Calculated properties

Within GGA-PBE, YCo3Ge2 in P6/mmm is found to have an energy of formation of -0.5 eV/atom.

AlV$_{2}$B$_{6}$ in R$\bar{3}$m was studied in r²SCAN, where its shear modulus equals 208 GPa and its Young's modulus equals 483 GPa.

Sc$_{2}$Ca$_{2}$S$_{5}$ in C2/m was studied in GGA-PBE, where its net moment equals 0.0 μB/atom.

The (100) surface plane of VTaN$_{2}$ in Imm2 (4.3 Å thick film) was studied in GGA-PBEsol, where its work function equals 4.0 eV.

NbRb$_{2}$O$_{3}$F in Cm was studied in HSE, where its calculated band gap equals 3.3 eV.

Within PET-MAD, CsRh3PbS2 in R-3m (temperature: 1200) is found to have a mean linear thermal expansion from 300 K to 1200 K in dynamics under a universal potential of 17.6 10⁻⁶/K and a largest less least expansion among the cell's axes, from 300 K to 1200 K, in dynamics under a universal potential of 25.2 10⁻⁶/K.

fcc Pd (biaxial ε$_{∥}$ = -1%, (001) plane) was studied in GGA-PBEsol, where its resistivity from phonons at 300 K (in the basal plane) equals 8.191 μΩ cm, its resistivity from phonons at 300 K (along c) equals 8.004 μΩ cm, its electron-phonon coupling constant λ equals 0.348 and its electrons' mean free path at 300 K equals 7.515 nm. In the lab, unstrained Pd (Fm-3m) shows a resistivity of 10.8 μΩ cm (bulk value). In the lab, unstrained Pd (fcc, Fm-3m) shows a resistivity of 10.8 μΩ cm (273 K).

Within HSE, CaLi$_{2}$NH in P3m1 is found to have a calculated least direct gap of 3.10 eV.

Within GGA-PBE, Si2GeSn in R3m (+0.5% uniaxial strain along [0001]) is found to have a volume of 25 Å³/atom.

Within r2SCAN+rVV10, K2(HTeO3)2·H2O in P21 is found to have a density of 3.55 g/cm³, an energy above competing phases of 45 meV/atom and a cohesive energy of 3.71 eV/atom.

Within r2SCANh, RbSbO3 in Pm-3m is found to have a density of 6.61 g/cm³ and an energy above competing phases of 155 meV/atom.

Within VASP (PBEsol), a solid solution of 40% GaP in GaAs, doped to 10^18 cm⁻³ with Be and to 10^18 cm⁻³ with N (growth at 600 °C, anion share 0.7) is found to have a log10 of the holes per cm³ of 17.92 and a supersaturation of 0.769 eV.